NiRh4Al5 in P4/mmm was studied in r2SCAN, where its ħω_p equals 4.68 eV, its root-mean-square Fermi velocity equals 5.86 ×10⁵ m/s, its bulk resistivity × electron mean free path equals 16.1 ×10⁻¹⁶ Ω m², its minimum plasma frequency equals 4.00 eV, its maximum Drude plasma frequency equals 4.99 eV and its ρλ product along the best axis equals 14.4 ×10⁻¹⁶ Ω m².

Within r2SCAN, Y2Rh5SnSi2 in P4/mbm is found to have a ħω_p of 3.69 eV, a root-mean-square Fermi velocity of 4.47 ×10⁵ m/s, a bulk resistivity × electron mean free path of 17.6 ×10⁻¹⁶ Ω m², a minimum plasma frequency of 2.50 eV, a maximum Drude plasma frequency of 5.34 eV and a ρλ product along the best axis of 9.43 ×10⁻¹⁶ Ω m².

Sc6Rh2Au in Immm was studied in r2SCAN, where its ħω_p equals 1.48 eV, its root-mean-square Fermi velocity equals 1.41 ×10⁵ m/s, its bulk resistivity × electron mean free path equals 35.6 ×10⁻¹⁶ Ω m², its minimum plasma frequency equals 1.18 eV, its maximum Drude plasma frequency equals 1.61 eV and its ρλ product along the best axis equals 30.3 ×10⁻¹⁶ Ω m².

Cu2RhF6 in Pnnm was studied in r²SCAN+U, where its ħω_p equals 0.50 eV, its root-mean-square Fermi velocity equals 0.65 ×10⁵ m/s, its bulk resistivity × electron mean free path equals 146 ×10⁻¹⁶ Ω m², its minimum plasma frequency equals 0.28 eV, its maximum Drude plasma frequency equals 0.72 eV and its ρλ product along the best axis equals 83.0 ×10⁻¹⁶ Ω m².